First-principles data

Compound & Functional & Remark & Result & lab value \\
\hline
P-3m1 PtSe2(0001) on Fm-3m BaTe(100) & r2SCAN+rVV10 & this method failed a lab check: work of separation & interfacial work of separation 0.390 J/m^2 & - \\
TaC (100) on a Zr$_3$GeO$_8$ (001) substrate & r2SCAN+rVV10 & this method failed a lab check: work of separation & interfacial work of separation 1.57 J/m^2 & - \\
RuAl (110) on an YSe (100) substrate & r2SCAN+rVV10 & - & interfacial work of separation 2.23 J/m^2; shortest interatomic distance across the interface 2.58 Å; Φ(RuAl) − Φ(YSe) 2.08 eV & - \\
Cu(111) on TiC(001) (rock salt structure) & r2SCAN+rVV10 & - & interfacial work of separation 2.50 J/m^2; metal–substrate work of adhesion W$_a$ (not exceeding 2σ_metal) 2.50 J/m^2; wetting angle θ 69 degrees; equilibrium interfacial distance d$_0$ 2.07 Å & Cu on TiC: work of adhesion = 0.886 J/m² (ceramic, 1403 K, liquid Cu, after 180 min, literature surface tension, sessile drop contact angle) \\
Zr$_2$Si (101) on a Zr$_3$AlN (021) substrate & r2SCAN+rVV10 & - & interfacial work of separation 3.30 J/m^2; shortest interatomic distance across the interface 2.48 Å; Φ(Zr$_2$Si) − Φ(Zr$_3$AlN) -0.73 eV & - \\
CrSb (10-10) on a HfH$_2$ (101) substrate & r2SCAN+rVV10 & - & interfacial work of separation 1.58 J/m^2; shortest interatomic distance across the interface 2.52 Å; Φ(CrSb) − Φ(HfH$_2$) 1.12 eV & - \\
AlInN$_2$ (010) [wurtzite (10-10)] on a ZrS$_2$ (0001) substrate & r2SCAN+rVV10 & - & interfacial work of separation 0.620 J/m^2; shortest interatomic distance across the interface 2.57 Å; dipole potential step across the interface -0.397 eV & - \\
V$_5$Si$_3$ (110) on a Mg$_3$Sb$_2$ (0001) substrate & r2SCAN+rVV10 & this method failed a lab check: work of separation & interfacial work of separation 2.03 J/m^2 & - \\
Pb (001)/Mo$_2$N (101) interface & r2SCAN+rVV10 & - & interfacial work of separation 1.65 J/m^2; metal–substrate work of adhesion W$_a$ (not exceeding 2σ_metal) 0.93 J/m^2; wetting angle θ 0 degrees; equilibrium interfacial distance d$_0$ 1.80 Å & - \\
LuNiSb (110) on a GaP (110) substrate & r2SCAN+rVV10 & - & interfacial work of separation 1.52 J/m^2; shortest interatomic distance across the interface 2.29 Å; dipole potential step across the interface -0.89 eV & - \\
I-42d MgGeAs2(100) on F-43m BeSe(100) & r2SCAN+rVV10 & - & interfacial work of separation 0.92 J/m^2; shortest interatomic distance across the interface 2.16 Å; dipole potential step across the interface -1.03 eV & - \\
P-3m1 SnSe2(0001) on F-43m GaP(111)B & r2SCAN+rVV10 & - & interfacial work of separation 0.721 J/m^2; shortest interatomic distance across the interface 2.24 Å; dipole potential step across the interface -0.156 eV & - \\
OsAs$_2$ (010) on an YTaO$_4$ (001) substrate & r2SCAN+rVV10 & - & interfacial work of separation 0.656 J/m^2; shortest interatomic distance across the interface 2.16 Å; dipole potential step across the interface 0.486 eV & - \\
Sb(0001) on YOF(0001) (rhombohedral oxyfluoride structure) & r2SCAN+rVV10 & this method failed a lab check: a work of adhesion's change between two substrates & interfacial work of separation 0.24 J/m^2; metal–substrate work of adhesion W$_a$ (not exceeding 2σ_metal) 0.24 J/m^2; wetting angle θ 103 degrees & - \\
Ti$_2$AlN (0001) on a Sb$_2$Se$_3$ (101) substrate & r2SCAN+rVV10 & this method failed a lab check: work of separation & interfacial work of separation 3.05 J/m^2 & - \\
W (110)/LiCl (001) interface & r2SCAN+rVV10 & this method failed a lab check: a work of adhesion's change between two substrates & interfacial work of separation 0.46 J/m^2; metal–substrate work of adhesion W$_a$ (not exceeding 2σ_metal) 0.46 J/m^2; wetting angle θ 152 degrees & - \\